Calculated properties

Q: What does HSE06 + SOC give for hole carriers in chalcopyrite silver aluminum telluride?
A: The maximum power factor per unit relaxation time (PF/τ) for Seebeck magnitudes ≥ 100 μV/K at 300 K is 5.4 ×10¹⁰ W/(m K² s).

Q: What does HSE06 + SOC give for electron carriers in H4 Na2 O7 Te2 (P-1)?
A: The maximum PF/τ at 300 K is 12 ×10¹⁰ W/(m K² s), the maximum PF/τ at 600 K is 19 ×10¹⁰ W/(m K² s) and the maximum PF/τ at 900 K is 22 ×10¹⁰ W/(m K² s).

Q: What does HSE06 + SOC give for electron carriers in cryolite-type potassium hexafluoroyttrate (P21/c)?
A: The maximum PF/τ at 600 K is 8.9 ×10¹⁰ W/(m K² s) and the maximum PF/τ at 900 K is 16 ×10¹⁰ W/(m K² s).

Task: estimate the r2SCAN + SOC result for electrons in tetragonal TlInTe2 (I4/mcm) (remark: The undoped crystal's own electrons and holes change the coefficient by 10 μV/K or more up to 10¹⁹ per cm³ at 900 K, and the second set's often at heavier doping and lower temperature too. Those values hang on the gap, and on giving electrons and holes the same relaxation time. r2SCAN usually makes a gap too narrow. HSE06 gives these bands a gap of 0.84 eV).
Answer: maximum PF/τ at 300 K 11 ×10¹⁰ W/(m K² s), maximum PF/τ at 600 K 36 ×10¹⁰ W/(m K² s) and maximum PF/τ at 900 K 60 ×10¹⁰ W/(m K² s)

Q: What does r2SCAN + SOC give for holes in Zn2MoO4(SeO3) (P21) (remark: The holes are so heavy that they may hop rather than move in bands, which the calculation assumes)?
A: The maximum PF/τ at 300 K is 9.5 ×10¹⁰ W/(m K² s), the maximum PF/τ at 600 K is 11 ×10¹⁰ W/(m K² s) and the maximum PF/τ at 900 K is 10 ×10¹⁰ W/(m K² s).

Task: estimate the r2SCAN + SOC result for hole carriers in okayamalite (Ca2SiB2O7) (remark: The holes are so heavy that they may hop rather than move in bands, which the calculation assumes).
Answer: maximum PF/τ at 300 K 17 ×10¹⁰ W/(m K² s), maximum PF/τ at 600 K 17 ×10¹⁰ W/(m K² s) and maximum PF/τ at 900 K 17 ×10¹⁰ W/(m K² s)

Q: What does r2SCAN + SOC give for electron carriers in O14 P2 Sr2 Te2 Zn3 (P21/c)?
A: The maximum PF/τ at 300 K is 4.8 ×10¹⁰ W/(m K² s), the maximum PF/τ at 600 K is 11 ×10¹⁰ W/(m K² s) and the maximum PF/τ at 900 K is 14 ×10¹⁰ W/(m K² s).

Q: What does r2SCAN + SOC give for holes in IrSbP (P21/c) (remark: The undoped crystal's own electrons and holes change the coefficient by 10 μV/K or more up to 10¹⁸ per cm³ at 900 K, and the second set's often at heavier doping and lower temperature too. Those values hang on the gap, and on giving electrons and holes the same relaxation time. r2SCAN usually makes a gap too narrow. HSE06 gives these bands a gap of 1.39 eV)?
A: The maximum PF/τ at 300 K is 18 ×10¹⁰ W/(m K² s), the maximum PF/τ at 600 K is 43 ×10¹⁰ W/(m K² s) and the maximum PF/τ at 900 K is 65 ×10¹⁰ W/(m K² s).

Task: estimate the HSE06 + SOC result for holes in Sr3Mo2N6 (Imm2).
Answer: maximum PF/τ at 300 K 12 ×10¹⁰ W/(m K² s), maximum PF/τ at 600 K 22 ×10¹⁰ W/(m K² s) and maximum PF/τ at 900 K 32 ×10¹⁰ W/(m K² s)

Q: What does r2SCAN + SOC give for electron carriers in silver indium tin sulfide AgInSnS4 (Imma) (remark: The undoped crystal's own electrons and holes change the coefficient by 10 μV/K or more up to 10¹⁸ per cm³ at 900 K, and the second set's often at heavier doping and lower temperature too. Those values hang on the gap, and on giving electrons and holes the same relaxation time. r2SCAN usually makes a gap too narrow. HSE06 gives these bands a gap of 1.45 eV)?
A: The maximum power factor per unit relaxation time (PF/τ) for Seebeck magnitudes ≥ 100 μV/K at 300 K is 1.6 ×10¹⁰ W/(m K² s), the maximum power factor per unit relaxation time (PF/τ) for Seebeck magnitudes ≥ 100 μV/K at 600 K is 6.4 ×10¹⁰ W/(m K² s) and the maximum power factor per unit relaxation time (PF/τ) for Seebeck magnitudes ≥ 100 μV/K at 900 K is 21 ×10¹⁰ W/(m K² s).

Task: estimate the r2SCAN + SOC result for electron carriers in Ag9 B1 S6 (P1) (remark: The undoped crystal's own electrons and holes change the coefficient by 10 μV/K or more up to 10¹⁸ per cm³ at 900 K, and the second set's often at heavier doping and lower temperature too. Those values hang on the gap, and on giving electrons and holes the same relaxation time. r2SCAN usually makes a gap too narrow. HSE06 gives these bands a gap of 1.17 eV).
Answer: maximum PF/τ at 300 K 1.6 ×10¹⁰ W/(m K² s), maximum PF/τ at 600 K 4.4 ×10¹⁰ W/(m K² s) and maximum PF/τ at 900 K 7.9 ×10¹⁰ W/(m K² s)

Q: What does HSE06 + SOC give for electron carriers in ceria (CeO2) (remark: The electrons are so heavy that they may hop rather than move in bands, which the calculation assumes)?
A: The maximum PF/τ at 300 K is 29 ×10¹⁰ W/(m K² s), the maximum PF/τ at 600 K is 28 ×10¹⁰ W/(m K² s) and the maximum PF/τ at 900 K is 24 ×10¹⁰ W/(m K² s).

Q: What does r2SCAN + SOC give for hole carriers in Ca2 O8 Se3 (P-1) (remark: The holes are so heavy that they may hop rather than move in bands, which the calculation assumes)?
A: The maximum PF/τ at 300 K is 6.7 ×10¹⁰ W/(m K² s), the maximum PF/τ at 600 K is 8.3 ×10¹⁰ W/(m K² s) and the maximum PF/τ at 900 K is 9.0 ×10¹⁰ W/(m K² s).

Task: estimate the HSE06 + SOC result for holes in Zn2Ge3O8 (C2/m).
Answer: maximum PF/τ at 300 K 12 ×10¹⁰ W/(m K² s), maximum PF/τ at 600 K 23 ×10¹⁰ W/(m K² s) and maximum PF/τ at 900 K 30 ×10¹⁰ W/(m K² s)

Q: What does r2SCAN + SOC give for electrons in Mg2HgSe3 (Cc)?
A: The maximum PF/τ at 300 K is 1.7 ×10¹⁰ W/(m K² s), the maximum PF/τ at 600 K is 4.6 ×10¹⁰ W/(m K² s) and the maximum PF/τ at 900 K is 8.2 ×10¹⁰ W/(m K² s).

Task: estimate the r2SCAN + SOC result for electron carriers in kesterite-type copper zinc germanium sulfide (remark: The undoped crystal's own electrons and holes change the coefficient by 10 μV/K or more up to 10¹⁸ per cm³ at 900 K, and the second set's often at heavier doping and lower temperature too. Those values hang on the gap, and on giving electrons and holes the same relaxation time. r2SCAN usually makes a gap too narrow. HSE06 gives these bands a gap of 1.91 eV).
Answer: maximum power factor per unit relaxation time (PF/τ) for Seebeck magnitudes ≥ 100 μV/K at 300 K 5.1 ×10¹⁰ W/(m K² s)

Task: estimate the r2SCAN + SOC result for electrons in BaSrAuN (Cmcm) (remark: The undoped crystal's own electrons and holes change the coefficient by 10 μV/K or more up to 10¹⁸ per cm³ at 300 K, up to 10²⁰ at 600 K and up to 10²⁰ at 900 K, and the second set's often at heavier doping and lower temperature too. Those values hang on the gap, and on giving electrons and holes the same relaxation time. r2SCAN usually makes a gap too narrow).
Answer: maximum PF/τ at 300 K 5.4 ×10¹⁰ W/(m K² s), maximum PF/τ at 600 K 13 ×10¹⁰ W/(m K² s) and maximum PF/τ at 900 K 21 ×10¹⁰ W/(m K² s)

Q: What does r2SCAN + SOC give for electron carriers in ordered Cu3Ta0.5Nb0.5S4 (P-4m2)?
A: The maximum PF/τ at 300 K is 12 ×10¹⁰ W/(m K² s), the maximum PF/τ at 600 K is 24 ×10¹⁰ W/(m K² s) and the maximum PF/τ at 900 K is 27 ×10¹⁰ W/(m K² s).

Task: estimate the r2SCAN + SOC result for hole carriers in silver gold oxide AgAuO2 (P21/c) (remark: The undoped crystal's own electrons and holes change the coefficient by 10 μV/K or more up to 10¹⁹ per cm³ at 900 K, and the second set's often at heavier doping and lower temperature too. Those values, of which some even have their sign reversed, hang on the gap, and on giving electrons and holes the same relaxation time. r2SCAN usually makes a gap too narrow. HSE06 gives these bands a gap of 1.85 eV).
Answer: maximum PF/τ at 300 K 13 ×10¹⁰ W/(m K² s), maximum PF/τ at 600 K 38 ×10¹⁰ W/(m K² s) and maximum PF/τ at 900 K 57 ×10¹⁰ W/(m K² s)

Q: What does r2SCAN + SOC give for electron carriers in magnesium scandium tin oxide MgSc2SnO6 (R3)?
A: The maximum PF/τ at 300 K is 3.0 ×10¹⁰ W/(m K² s), the maximum PF/τ at 600 K is 8.1 ×10¹⁰ W/(m K² s) and the maximum PF/τ at 900 K is 14 ×10¹⁰ W/(m K² s).

Q: What does r2SCAN + SOC give for hole carriers in KMgAsO4·6H2O (Pmn21) (remark: The holes are so heavy that they may hop rather than move in bands, which the calculation assumes)?
A: The maximum PF/τ at 300 K is 4.2 ×10¹⁰ W/(m K² s), the maximum PF/τ at 600 K is 4.6 ×10¹⁰ W/(m K² s) and the maximum PF/τ at 900 K is 4.2 ×10¹⁰ W/(m K² s).

Q: What does r2SCAN + SOC give for electron carriers in ThPtSn intermetallic (F-43m) (remark: The undoped crystal's own electrons and holes change the coefficient by 10 μV/K or more up to 10¹⁸ per cm³ at 600 K and up to 10¹⁹ at 900 K, and the second set's often at heavier doping and lower temperature too. Those values hang on the gap, and on giving electrons and holes the same relaxation time. HSE06 gives these bands a gap of 0.95 eV)?
A: The maximum power factor per unit relaxation time (PF/τ) for Seebeck magnitudes ≥ 100 μV/K at 300 K is 25 ×10¹⁰ W/(m K² s).

Task: estimate the r2SCAN + SOC result for electron carriers in Ti2Sn intermetallic (P63/mmc) (remark: The undoped crystal's own electrons and holes change the coefficient by 10 μV/K or more up to 10²¹ per cm³ at 300 K, up to 10²¹ at 600 K and up to 10²¹ at 900 K, and the second set's often at heavier doping and lower temperature too. Those values, of which some even have their sign reversed, hang on the overlap, and on giving electrons and holes the same relaxation time. HSE06 gives these bands no gap).
Answer: maximum PF/τ at 300 K 19 ×10¹⁰ W/(m K² s), maximum PF/τ at 600 K 14 ×10¹⁰ W/(m K² s) and maximum PF/τ at 900 K 3.5 ×10¹⁰ W/(m K² s)

Task: estimate the HSE06 + SOC result for holes in BaGaGeH (P3m1).
Answer: maximum PF/τ at 300 K 7.1 ×10¹⁰ W/(m K² s), maximum PF/τ at 600 K 30 ×10¹⁰ W/(m K² s) and maximum PF/τ at 900 K 63 ×10¹⁰ W/(m K² s)